1. KNaMg2Ge4O10F2 in C2/m: PBEsol cell volume per atom 13.6 A^3/atom
2. non-crystalline ZrO2-La2O3-Y2O3 (19 mol% La2O3 and 17 mol% Y2O3, balance ZrO2): r²SCAN+rVV10 (remark: a learned potential made the glass) material density 5.679 g/cm^3, elastic modulus (E) 114.420 GPa, mean cationic coordination number ⟨CN⟩ 6.562, mean bond length ⟨d⟩ 2.284 Å, E_form -3.748 eV per atom
3. diamond cubic Si in Fd-3m, Pt on Si's site next to Te on Si's site: r2SCAN (remark: at or just beyond a band edge in HSE06) acceptor level (0/-) above E_v 0.90 eV
4. Sn2HfSiO6 in R3, isolated sheet, 4-layer slab: HSE06 calculated smallest valence-to-conduction band gap at the same k-point 3.800 eV
5. Pd-Pt-Ag compound Pd3Pt4Ag2 in P3m1: r2SCAN mean Bader atomic volume of palladium 14.9 Å3, mean Bader atomic volume of platinum 16.5 Å3, mean Bader atomic volume of silver 15.3 Å3
6. Ti2AgIn3 in P4/mmm: r2SCAN cell volume per atom 19.3 A^3/atom
7. BaMgSbF7 in P21/c: r2SCAN cell volume per atom 15.2 A^3/atom
8. gadolinium nickel oxide GdNiO3 in R-3c: r²SCAN+U density of states at the Fermi level 0.11 per eV per atom
9. calcium vanadium oxide Ca2V2O7 in C2/m, lithium substituting for calcium: DD-RSH-CAM acceptor level (0/-) above E_v 2.20 eV, acceptor level (0/-) below E_c 4.54 eV
10. ThCr2Si2-type BaNi2As2: r2SCAN shear modulus of elasticity 28.6 GPa, elastic modulus (E) 75.6 GPa, Poisson coefficient 0.32, D_calc 6.68 g/cm^3, B 69.8 GPa, Ranganathan–Ostoja-Starzewski anisotropy index 1.1
11. La2Pd5Ge2 in P4/mmm: r2SCAN ε″ (interband, 3 eV) 10, ε″ (interband, 5 eV) 9.7
12. strontium titanium oxide Sr5Ti5O13 in P-1: r²SCAN+U C44 64.2 GPa, C55 73.9 GPa, C66 77.5 GPa, C14 -9.1 GPa, C15 -22.6 GPa, C16 23.8 GPa
13. Tl2ZnCoF6 in Fm-3m: r²SCAN+U principal EFG component V_zz at the Co site 8.84 ×10²¹ V/m², EFG asymmetry (Co) 0.00, Co quadrupolar coupling magnitude 89.8 MHz, highest pure quadrupole resonance frequency of cobalt 19.2 MHz, principal EFG component V_zz at the F site 9.08 ×10²¹ V/m², EFG asymmetry (F) 0.08
14. strontium platinum copper antimonide Sr2PtCu3Sb4 in P-4m2: r2SCAN unscreened plasma frequency 4.24 eV, root mean square (RMS) electron velocity on the Fermi surface 6.35 ×10⁵ m/s, λ × ρ_0 19.4 ×10⁻¹⁶ Ω m², plasma frequency along the direction where it is lowest 3.07 eV, maximum plasma frequency 4.72 eV, ρλ along the most favorable axis 16.1 ×10⁻¹⁶ Ω m²
15. Sm(IO3)3 in P2_1/c, oxygen vacancy defect, crystallographic site 4e, x/a = 0.23, y/b = 0.21, z/c = 0.83: DD-RSH-CAM (remark: further charges may be stable; 4f levels left out) double donor level (2+/+) above E_v 2.64 eV, double donor level (2+/+) below E_c 3.82 eV, donor level (+/0) above E_v 2.99 eV, donor level (+/0) below E_c 3.47 eV
16. scandium nickel phosphide ScNiP in Pnma, (210) face, terminated by P over Sc: r2SCAN displacement of surface phosphorus atoms away from the middle of the slab -0.01 Å
17. majindeite (Mg2Mo3O8), molybdenum vacancy defect, defect formation energy minimized over growth conditions: r²SCAN with HSE06 band edges charge-state +2 formation energy (E_F at the VB maximum) 0.42 eV, charge-state +1 formation energy (E_F at the VB maximum) 1.13 eV, charge-state 0 formation energy (E_F at the VB maximum) 2.27 eV, charge-state -1 formation energy (E_F at the VB maximum) 3.99 eV, charge-state -2 formation energy (E_F at the VB maximum) 6.14 eV
18. Pb4SnS3Se2 in I4/mmm, biaxially strained by +1.2% in the (110) plane: r2SCAN lattice parameter along the a axis 4.289 Å, c-axis lattice parameter 30.50 Å, D_calc 7.115 g/cm^3, average distance from each atom to its closest neighbor 2.979 Å, shortest center-to-vertex distance in the Sn coordination polyhedron 3.001 Å, first-shell Sn bond distance (max.) 3.055 Å
19. La3AgAl2 in P4/mmm: r2SCAN E_f -0.34 eV per atom
20. indium gallium aluminum selenide In4Ga3AlSe8 in P-42m, neutral selenium vacancy defect (next to 2 Ga), 32-atom supercell, referenced to the pure elements: PBEsol E_f 1.95 eV
21. Lu-Pd-Au compound Lu3Pd7Au2 in P4/mmm: r²SCAN+rVV10 cell volume per atom 16.7 A^3/atom
22. K2Cu(SeO3)2 in C2/m: r²SCAN shifted to the HSE06 gap principal refractive index at 589 nm (axis inclined 47° to c) 1.66, n (λ = 589 nm, E at 22° to a) 1.83, refractive index along the b axis at 589 nm 1.89
23. potassium lead chromium chloride KPbCrCl6 in P312: HSE06 calculated VBM–CBM gap 3.39 eV
24. BaPdInSi2 in I4mm: r2SCAN ρ(300 K) 36.6 μΩ·cm